According to r2SCAN+rVV10, a (10-1)-oriented surface of Zr3P6O17F8 [P21/m] has a surface energy of 0.14 J/m2.
According to r2SCAN, the (-111) surface of Tm4B3C4 [P-1] has a surface energy of 1.31 J/m2.
At the r2SCAN level, a (310)-oriented surface of Si4ON4 [Pmc21] shows a surface energy of 2.17 J/m2.
According to r2SCAN, a (210)-oriented surface of Rh2Ge [Fm-3m] has a surface energy of 1.65 J/m2.